Computed values

[hybrid DFT (HSE06)] LaMoN₃ (space group C2/c): unit cell volume (40 atoms) = 651.2 Å³
[DFT (r2SCAN)] Ba6Cu2Sn7 (space group C2/m): unit cell volume (Z = 2) = 1009 Å³
[DFT (r2SCAN)] BiCY₃ (space group Pm3̄m): unit cell volume (5 atoms) = 118.8 Å³, volume per atom = 23.76 Å³
[r²SCAN+rVV10] SSe₂Ta₇ (space group C2/m): unit cell volume = 1440 Å³, number of formula units Z = 8
[PET-MAD-S 1.6 (machine-learned potential)] Cd₃SSeTe (space group P3m1): unit cell volume = 177.6 Å³, number of atoms in the cell = 6
[r²SCAN-L] Ge₆O (space group P3̄1m): unit cell volume (7 atoms) = 124.9 Å³
[TM] SrMg (space group Pm-3m): unit cell volume (2 atoms) = 70.89 Å³
[DFT (r2SCAN)] AlCo₂Mn (space group Fm3̄m): unit cell volume = 181.1 Å³, number of formula units Z = 4
[vdW-DF-cx] SrNb2S6 (space group P-31m): unit cell volume = 215.3 Å³, number of formula units Z = 1
[BLYP] Mo₇V (space group P4/mmm): unit cell volume = 129.1 Å³, number of atoms in the cell = 8
[DFT (r2SCAN)] Au₄SnSr₅ (space group P4/mmm): unit cell volume = 286.1 Å³, number of atoms in the cell = 10
[DFT (r2SCAN)] AgMg₂Zn₁₆ (space group R3m): unit cell volume (hexagonal axes, Z = 3) = 875.5 Å³
[DFT (r2SCAN)] PdAg6Zn10 (space group P-31m): unit cell volume = 265.2 Å³, number of atoms in the cell = 17
[MACE-MPA-0 (machine-learned potential)] Rh4CuAl3 (space group Pmmm): unit cell volume = 107.4 Å³, number of atoms in the cell = 8
[MACE-MPA-0+D3(BJ) (machine-learned potential)] La3YO6 (space group Cm): unit cell volume = 310.7 Å³, number of formula units Z = 2
[DFT (r2SCAN)] Ca7La2Y2O9 (space group I4/mmm): unit cell volume (40 atoms) = 640.4 Å³
[r²SCAN+D3(BJ)] SnW2S8 (space group P-3m1): unit cell volume (11 atoms) = 285.0 Å³, volume per atom = 25.91 Å³
[DFT-PBEsol] Li₃O₅Ti₂ (space group C2/m): unit cell volume (20 atoms) = 170.4 Å³
[DFT (r2SCAN)] Fe₂In₅Nb₄ (space group P2/m): unit cell volume = 205.4 Å³, number of formula units Z = 1
[HISS] PdRh2Zn (space group I-4m2): unit cell volume = 110.0 Å³, number of atoms in the cell = 8
[DFT (r2SCAN)] NbSi2 (space group C222): unit cell volume = 524.5 Å³, number of atoms in the cell = 36
[SevenNet-0+D3(BJ) (machine-learned potential)] Ag₂SSe₄Sr₂Zr (space group Cm): unit cell volume = 482.7 Å³, number of atoms in the cell = 20
[DFT (r2SCAN)] CTiZnZr₂ (space group P4/mmm): unit cell volume (5 atoms) = 85.00 Å³
[DFT (r2SCAN)] Au₃Rh (space group Pm3̄m): unit cell volume = 66.14 Å³, number of formula units Z = 1
[PET-OMat-S (machine-learned potential)] In3GaAlSb5 (space group R3m): unit cell volume (hexagonal axes, 30 atoms) = 1018 Å³, volume per atom = 33.95 Å³
[DFT (r2SCAN)] Li₄PdSn (space group Cmcm): unit cell volume (Z = 4) = 380.9 Å³
[DFT (r2SCAN)] AgCdInMgS₄ (space group Cm): unit cell volume (16 atoms) = 388.1 Å³
[r²SCAN+rVV10] Ce₂K₃S₆Zr (space group C2/m): unit cell volume = 626.2 Å³, number of formula units Z = 2, volume per atom = 26.09 Å³
[SCAN] paraelectric LiNbO3 (space group R-3c): unit cell volume (hexagonal axes) = 324.3 Å³, number of atoms in the cell = 30, volume per atom = 10.81 Å³
[DFT (r2SCAN)] AsBeNa (space group P4/nmm): unit cell volume = 103.2 Å³, number of atoms in the cell = 6, volume per atom = 17.21 Å³
[BEEF-vdW] Mo₂Ru₅W (space group Fmm2): unit cell volume = 470.0 Å³, number of atoms in the cell = 32, volume per atom = 14.69 Å³
[r²SCAN+SOC] CHf₂N₃Zr₂ (space group P3m1): unit cell volume = 96.58 Å³, number of atoms in the cell = 8, volume per atom = 12.07 Å³